Calculated properties

melt-quenched amorphous As10Ge38Se42Si10 by HSE (remark: a learned potential made the glass) → computed energy gap excluding band tails 1.873 eV